Computed values

According to DFT-r2SCAN, BaSr<sub>2</sub>In<sub>4</sub> [Immm, #71] has a unscreened plasma energy of free electrons of 3.61 eV, a least unscreened plasma energy over polarisations of 1.77 eV, a lowest plasmon of 10.25 eV, a plasmonic quality −ε1/ε2 at 633 nm of 0.23, a sunlight absorbed by an opaque piece of 43 % and a daylight through a 10 nm film of 30 %. According to DFT-r2SCAN, CaPt<sub>2</sub>Ga [R-3m, #166] has a unscreened plasma energy of free electrons of 4.49 eV, a least unscreened plasma energy over polarisations of 3.45 eV, a lowest plasmon of 12.56 eV, a plasmonic quality −ε1/ε2 at 633 nm of 0.35, a sunlight absorbed by an opaque piece of 36 % and a daylight through a 10 nm film of 31 %. According to DFT-HSE06, Li<sub>2</sub>UN<sub>2</sub> [P-3m1, #164] has a computed least direct gap of 1.97 eV. At the DFT-r2SCAN level, GaAl<sub>3</sub>NAs<sub>3</sub> [P3m1, #156] shows a density of 4.161 g/cm³, a mean distance to the nearest neighbour of 2.235 Å, a lattice constant a of 3.801 Å, a lattice constant c of 12.42 Å and a mean distance from the N site to its 4 nearest neighbours of 2.142 Å. According to DFT-r2SCAN, Ti2Cr2C3 [C2/m] has a log moment slope with log volume of 3.35 and a hydrostatic bulk modulus of 196 GPa. According to MACE-MPA-0 (machine-learned potential), MgScIrGe [F-43m, #216] has a lowest optical phonon at the zone centre (negative if imaginary) of 106.5 cm⁻¹. According to DFT-r2SCAN, NpPd<sub>5</sub>Al<sub>2</sub> [I4/mmm, #139] (remark: not the ground state) has a net magnetic moment of 0.5 μB/atom. At the DFT-r2SCAN level, U<sub>4</sub>Os<sub>7</sub>Si<sub>6</sub> [Im-3m, #229] shows a density of 14.68 g/cm³, an energy above competing phases of 13 meV/atom, a cohesive energy of 6.89 eV/atom and a states at Fermi level of 0.64 per eV per atom. According to DFT-r2SCAN, YAg4Al2 [I4/mmm] has a wavelength (dip in reflectance) of 600 nm and a reflectance (dip in reflectance) of 50 %. According to DFT-r2SCAN, Ag<sub>7</sub>NbS<sub>6</sub> [P1, #1] has a field gradient Vzz (Nb) of 4.44 ×10²¹ V/m², a field gradient's asymmetry (Nb) of 0.28, a quadrupole coupling size (Nb) of 34.3 MHz and a highest NQR line (Nb) of 5.69 MHz. At the r²SCAN shifted to the HSE06 gap level, YAgCr<sub>2</sub>O<sub>8</sub> [I-4, #82] shows a refractive index at long wavelengths of 2.46, an electronic permittivity of 6.08, a refractive index at 589 nm of 2.71, a birefringence at long wavelengths of 0.120, a birefringence at 589 nm of 0.172 and an onset of direct absorption at 1 per μm of 2.67 eV. At the r²SCAN+U, scaled to measurement level, Sr2CaF6 [P-3m1] shows an energy of Mn²⁺'s emission from r2SCAN+U of 2.33 eV. At the DFT-r2SCAN level, Y<sub>5</sub>Pt<sub>2</sub>In<sub>4</sub> [Pbam, #55] shows a density of 8.00 g/cm³, an energy above competing phases of -5 meV/atom, a cohesive energy of 4.72 eV/atom and a states at Fermi level of 0.54 per eV per atom. According to DFT-r2SCAN, the CdZn<sub>7</sub>In<sub>8</sub>P<sub>8</sub>S<sub>8</sub> (111) surface [P1, #1] has a surface energy of 0.7 J/m2. At the BEEF-vdW level, NaSbTe<sub>2</sub> [P4mm, #99] (remark: doubtful: the gap is so narrow that the bands may be inverted) shows a mean electron effective mass of 0.11 m_e. According to r²SCAN + SOC, valence-band holes in Ba₂ZnB₆O₁₂ [P1̄, triclinic] has a highest power factor over relaxation time (300 K) of 7.8 ×10¹⁰ W/(m K² s), a highest power factor over relaxation time (600 K) of 8.4 ×10¹⁰ W/(m K² s) and a highest power factor over relaxation time (900 K) of 7.8 ×10¹⁰ W/(m K² s). According to r²SCAN with HSE06 band edges, a nitrogen dopant on an oxygen site (N<sub>O</sub>) in tetragonal yttrium orthoniobate (remark: further charges may be stable) has a zero phonon line (electron capture at charge 0) of 3.56 eV, a relaxation energy (electron capture at charge 0) of 1.23 eV, a mean phonon energy (electron capture at charge 0) of 58 meV, a lower bound on the Huang Rhys factor (electron capture at charge 0) of 21.4, a classical barrier to nonradiative capture (electron capture at charge 0) of 1.10 eV and an emission peak if radiative (electron capture at charge 0) of 2.33 eV. At the r²SCAN+rVV10 level, Tl<sub>5</sub>I<sub>2</sub>Cl<sub>3</sub> [C2/m, #12] shows a hole mass (at 14° from [101]) of 0.46 m_e, a hole mass (at 11° from [10−1]) of 0.73 m_e and a hole mass (along b) of 1.2 m_e. At the DFT-r2SCAN level, zircon-type yttrium orthoarsenate [I4<sub>1</sub>/amd, #141] (at 600 K) shows a cubic forces at classical thermal displacements percent of harmonic of 20, a four phonon percent of heat carrying phonons scattering of 11 and a tunnelling percent of conductivity of 9. According to r²SCAN+rVV10, Sb (0001) (R-3m) deposited on BN (110) (F-43m) (remark: this method failed a lab check: work of separation) has a work of separation of 0.28 J/m². According to DFT-HSE06, CsGe₂KPd [P-6m2] (under biaxial strain of -1% in the (10-10) plane) has a computed smallest direct gap of 0.848 eV, an energy relative to the unstrained cell of 2.143 meV/atom and a mean in-plane stress, positive in tension of -0.810 GPa. According to r²SCAN with HSE06 band edges, a copper dopant on a beryllium site (Cu<sub>Be</sub>) in wurtzite beryllium monoxide has a transition level above valence band (+2/+1) of 0.30 eV, a transition level below conduction band (+2/+1) of 9.27 eV, a transition level above valence band (+1/0) of 1.72 eV, a transition level below conduction band (+1/0) of 7.86 eV, a transition level above valence band (0/-1) of 4.15 eV and a transition level below conduction band (0/-1) of 5.42 eV. According to DFT-r2SCAN, Hf<sub>3</sub>Co<sub>4</sub>P<sub>4</sub> [Immm, #71] has a mean Bader charge (Hf) of 1.71 e, a mean Bader charge (Co) of -0.13 e and a mean Bader charge (P) of -1.16 e. At the r²SCAN+rVV10 level, Sn3S5 [Pm] shows a density of 4.55 g/cm³, an energy above competing phases of 22 meV/atom, a cohesive energy of 3.72 eV/atom and a states at Fermi level of 0.06 per eV per atom. At the r²SCAN+U level, NaPuO(PO<sub>4</sub>) [C2/c, #15] shows a site moments (Pu) of 3.48 μB. At the G0W0 from r²SCAN level, ScSbO<sub>3</sub> [R-3, #148] (start: r²SCAN, carriers: holes) shows a hole mass by G0W0, in the lightest direction of 1.46 mₑ, a hole mass by G0W0, in the heaviest direction of 1.56 mₑ, an assured density-of-states mass of the holes by G0W0 of 1.65 mₑ, a complexity factor of the holes by G0W0 of 1.1 and an assured complexity factor of the holes by G0W0 of 1.1. According to DFT-r2SCAN, MgB<sub>4</sub> (magnesium tetraboride) [Pnma, #62] has a rms displacement along one axis at 298 K (Mg) of 0.094 Å and a rms displacement along one axis at 298 K (B) of 0.062 Å. At the r²SCAN+rVV10 level, LiIn<sub>2</sub>S<sub>3</sub>I [Cm, #8] shows a hole mass (along b) of 0.35 m_e, a hole mass (at 5° from c) of 6.9 m_e and a hole mass (at 5° from the normal to the bc plane) of 21 m_e. At the DFT-r2SCAN level, RbLiHg2F8 [P-1] shows a computed band gap of 0.9 eV. According to DFT-r2SCAN, YAuSb [P6<sub>3</sub>/mmc, #194] has a net magnetic moment of 0.0 μB/atom. At the DFT-r2SCAN level, HfRu<sub>2</sub>RhB [P4/mmm, #123] shows a states at the Fermi level per eV per atom of its element (Hf 5d) of 0.040, a states at the Fermi level per eV per atom of its element (Ru 4d) of 0.60, a states at the Fermi level per eV per atom of its element (Rh 4d) of 0.30 and a states at the Fermi level per eV per atom of its element (B 2p) of 0.013. At the DFT-r2SCAN level, Hf3TiIn [Cmcm] shows a computed band gap of 0.0 eV.